DFT results

We ran r2SCAN meta-GGA on tetragonal CoCu₂Sr₂O₂S₂ (I4/mmm, #139) and found that its quadrupole coupling size (S) is 1.50 MHz and its highest NQR line (S) is 0.859 MHz. We ran r2SCAN meta-GGA on LaTiNbO6 (C2) and found that its quadrupole coupling size (Nb) is 36.6 MHz and its highest NQR line (Nb) is 5.82 MHz. When Ti2Ni3PdAl2 (P-4m2) is calculated with r2SCAN meta-GGA, the quadrupole coupling size (Pd) is 2.87 MHz, the highest NQR line (Pd) is 0.861 MHz, the field gradient Vzz (Al) is -0.11 ×10²¹ V/m², the field gradient's asymmetry (Al) is 0.80, the quadrupole coupling size (Al) is 0.389 MHz and the highest NQR line (Al) is 0.106 MHz. We ran r2SCAN meta-GGA on tetragonal Zn₃Cu₄MgSr₂ (P4̄m2, #115) and found that its quadrupole coupling size (Mg) is 1.49 MHz and its highest NQR line (Mg) is 0.448 MHz. We ran r2SCAN+rVV10 on orthorhombic Li₂RbSb (Pmmn, #59) and found that its quadrupole coupling size (Li) is 0.256 MHz, its highest NQR line (Li) is 0.128 MHz, its field gradient Vzz (Sb) is 7.28 ×10²¹ V/m², its field gradient's asymmetry (Sb) is 0.47, its quadrupole coupling size (Sb) is 95.6 MHz and its highest NQR line (Sb) is 27.6 MHz. We ran r2SCAN+rVV10 on orthorhombic InI (Cmcm, #63) and found that its quadrupole coupling size (I) is 23.2 MHz and its highest NQR line (I) is 6.58 MHz. When tetragonal Zn₈Mg₄La (I4/mmm, #139) is calculated with r2SCAN meta-GGA, the quadrupole coupling size (Mg) is 0.833 MHz and the highest NQR line (Mg) is 0.249 MHz. We ran r2SCAN+rVV10 on monoclinic InIBr (C2, #5) and found that its quadrupole coupling size (Br) is 242 MHz and its highest NQR line (Br) is 125 MHz. When cubic N₂H₆Cl₂ (Pa3̄, #205) is calculated with r2SCAN+rVV10, the quadrupole coupling size (H) is 0.155 MHz, the highest NQR line (H) is 0.119 MHz, the field gradient Vzz (Cl) is -2.47 ×10²¹ V/m², the field gradient's asymmetry (Cl) is 0.00, the quadrupole coupling size (Cl) is 4.88 MHz and the highest NQR line (Cl) is 2.44 MHz. We ran r2SCAN meta-GGA on orthorhombic Ga₄In₂Ca (Cmcm, #63) and found that its quadrupole coupling size (In) is 239 MHz and its highest NQR line (In) is 39.1 MHz. We ran r2SCAN meta-GGA on orthorhombic NaScB₄H₁₆ (Cmcm, #63) and found that its quadrupole coupling size (Sc) is 2.28 MHz and its highest NQR line (Sc) is 0.489 MHz. We ran r2SCAN meta-GGA on rhombohedral In₁₂Pd₆Ba (R3̄m, #166) and found that its quadrupole coupling size (Pd) is 12.1 MHz and its highest NQR line (Pd) is 3.47 MHz. When La2Ni5Ga4 (Fmmm) is calculated with r2SCAN meta-GGA, the quadrupole coupling size (Ga) is 34.2 MHz and the highest NQR line (Ga) is 17.4 MHz. We ran r2SCAN+U on tetragonal BaCuCm₂O₅ (P4/mbm, #127) and found that its quadrupole coupling size (Cu) is 5.20 MHz and its highest NQR line (Cu) is 2.72 MHz. When Ti2PdPt (P4/mmm) is calculated with r2SCAN meta-GGA, the quadrupole coupling size (Pd) is 10.1 MHz and the highest NQR line (Pd) is 3.02 MHz. We ran r2SCAN+rVV10 on monoclinic C₅H₄ClNO₂ (P2₁/c, #14) and found that its quadrupole coupling size (Cl) is 71.5 MHz and its highest NQR line (Cl) is 35.9 MHz. When tetragonal U₂CaCs₂O₇ (I4/mmm, #139) is calculated with r2SCAN+U, the quadrupole coupling size (Ca) is 0.094 MHz and the highest NQR line (Ca) is 0.020 MHz. When tetragonal Fe₅MnSc₂B₂ (P4/mbm, #127) is calculated with r2SCAN meta-GGA, the quadrupole coupling size (Mn) is 16.8 MHz, the highest NQR line (Mn) is 5.04 MHz, the field gradient Vzz (B) is -0.29 ×10²¹ V/m², the field gradient's asymmetry (B) is 0.43, the quadrupole coupling size (B) is 0.282 MHz and the highest NQR line (B) is 0.145 MHz. We ran r2SCAN meta-GGA on tetragonal Ga₆CuCa (P4/mmm, #123) and found that its quadrupole coupling size (Cu) is 5.85 MHz and its highest NQR line (Cu) is 2.92 MHz. We ran r2SCAN meta-GGA on monoclinic UCu₂Li₂S₄ (C2/m, #12) and found that its quadrupole coupling size (Cu) is 1.94 MHz and its highest NQR line (Cu) is 1.11 MHz. We ran r2SCAN meta-GGA on orthorhombic Ga₂NiMgLa (Imm2, #44) and found that its quadrupole coupling size (Mg) is 3.02 MHz, its highest NQR line (Mg) is 0.830 MHz, its field gradient Vzz (Ni) is 2.23 ×10²¹ V/m², its field gradient's asymmetry (Ni) is 0.56, its quadrupole coupling size (Ni) is 8.75 MHz and its highest NQR line (Ni) is 4.60 MHz. We ran r2SCAN meta-GGA on orthorhombic Al₄SrBaO₈ (Imm2, #44) and found that its quadrupole coupling size (Sr) is 34.2 MHz, its highest NQR line (Sr) is 5.33 MHz, its field gradient Vzz (Al) is -0.62 ×10²¹ V/m², its field gradient's asymmetry (Al) is 0.71, its quadrupole coupling size (Al) is 2.21 MHz and its highest NQR line (Al) is 0.613 MHz. We ran r2SCAN+rVV10 on Ba4As2S (I-42d) and found that its quadrupole coupling size (As) is 30.0 MHz, its highest NQR line (As) is 16.3 MHz, its field gradient Vzz (S) is 1.90 ×10²¹ V/m², its field gradient's asymmetry (S) is 0.00, its quadrupole coupling size (S) is 3.19 MHz and its highest NQR line (S) is 1.59 MHz. We ran r2SCAN meta-GGA on monoclinic ZnPtSr₂N (P2₁/m, #11) and found that its quadrupole coupling size (N) is 1.17 MHz and its highest NQR line (N) is 1.01 MHz. When monoclinic HgLaO₂Cl (P2₁/m, #11) is calculated with r2SCAN meta-GGA, the quadrupole coupling size (Cl) is 6.45 MHz and the highest NQR line (Cl) is 3.45 MHz. When rhombohedral HfHgRb₂I₆ (R3̄, #148) is calculated with r2SCAN+rVV10, the quadrupole coupling size (Hf) is 156 MHz, the highest NQR line (Hf) is 33.3 MHz, the field gradient Vzz (I) is 23.3 ×10²¹ V/m², the field gradient's asymmetry (I) is 0.21, the quadrupole coupling size (I) is 388 MHz and the highest NQR line (I) is 115 MHz. When monoclinic Al₂CoCl₈ (C2/c, #15) is calculated with r2SCAN+U+rVV10, the quadrupole coupling size (Al) is 6.22 MHz and the highest NQR line (Al) is 1.78 MHz. When C21H14N2OS (P-1) is calculated with r2SCAN+rVV10, the quadrupole coupling size (S) is 28.0 MHz and the highest NQR line (S) is 14.5 MHz. When Cs2InSb (Amm2) is calculated with r2SCAN+rVV10, the quadrupole coupling size (Sb) is 73.5 MHz and the highest NQR line (Sb) is 20.7 MHz. When orthorhombic Zn₃MgBa₂ (Cmcm, #63) is calculated with r2SCAN meta-GGA, the quadrupole coupling size (Mg) is 8.04 MHz and the highest NQR line (Mg) is 2.40 MHz. When triclinic C₁₇H₁₅NO (P1̄, #2) is calculated with r2SCAN+rVV10, the quadrupole coupling size (N) is 2.74 MHz and the highest NQR line (N) is 2.32 MHz. We ran r2SCAN+rVV10 on C8H9CoNO6 (P-1) and found that its quadrupole coupling size (Co) is 104 MHz and its highest NQR line (Co) is 20.7 MHz.